First-principles data

Crystal; Symmetry; Functional; Remark; Magnetic moment per formula unit [μB]
rhombohedral LaNiO3; -; HSE; -; 1.0
TlLa3O6; Cmc2_1; r²SCAN; -; 0.00
Cs2CuMnI3Cl3; Fmm2; HSE; another spin order may be lower; 4.0
Mn2PtGe; P4/mmm; HSE03; other calculations of this phase find no net moment; 8.55
Na2Sn2O3; Pmc2_1; r²SCAN; -; 0.00
Si2TeS; P2_1; r2SCAN+rVV10; -; 0.00
Ni2Te; Pnma; r²SCAN; -; 0.00
zinc-blende HgSe; F-43m; r²SCAN; -; 0.00
orthorhombic BeSiN2; Pna21; HSE; -; 0.00
LiZn8GaSe2S8; P2_1; r²SCAN; -; 0.00
CoBe12; I4/mmm; r²SCAN; -; 0.00
Y5N3Te3; Cmcm; r²SCAN; -; 0.00